DFT results

At the DFT-PBEsol level, cubic CsGeCl3 shows a unit cell volume (5 atoms) of 140.4 Å³ and a volume per atom of 28.08 Å³.